First-principles data

Pd(001) on a ZrO2(111) (baddeleyite type) substrate by r2SCAN+rVV10 -> separation between the metal and substrate slabs 1.64 Å
orthorhombic K3GaCrN4 (space group Pnna, No. 52) by r²SCAN -> calculated Eg 1.11 eV
hexagonal IrSn (space group P6/mmm, No. 191) by r²SCAN -> Fermi-level DOS projected onto Ir 5d orbitals (per eV per Ir atom) 0.24, Fermi-level DOS projected onto Sn 5s orbitals (per eV per Sn atom) 0.027, Fermi-level DOS projected onto Sn 5p orbitals (per eV per Sn atom) 0.22
orthorhombic Hf3Cu2Ge3 (space group Cmcm, No. 63) by r²SCAN -> Ge 4p electron count per atom (filled states) 3.2, Ge 4p-band center vs. EF (occupied states) -3.80 eV
CuInSeS (space group R3m) by r²SCAN -> Se 4p-band center vs. EF (occupied states) -3.85 eV, S 3p electron count per atom (filled states) 4.6, S 3p-band center vs. EF (occupied states) -5.08 eV
hexagonal TlAgTe (space group P-6m2, No. 187) by r²SCAN -> calculated density 7.864 g/cm³, mean nearest-neighbour distance 3.040 Å, a 4.757 Å, lattice parameter c 4.739 Å, mean distance between the thallium site and the 12 closest atoms 3.627 Å
rhombohedral Sc4Zn3Ga (space group R-3m, No. 166) by r²SCAN -> abs. cross section per particle volume (small sphere in water, 400–700 nm) 15 μm²/μm³, abs. cross section per particle volume (small sphere in water, 700–1350 nm) 4.5 μm²/μm³
monoclinic Mg2TaN3 (space group C2/m, No. 12), substitutional O on the N site (O_N), Wyckoff position 8j (0.25, 0.17, 0.27) by HSE -> (0/+) thermodynamic transition level above the valence band edge 2.13 eV, (0/+) thermodynamic transition level below the conduction band edge 0.00 eV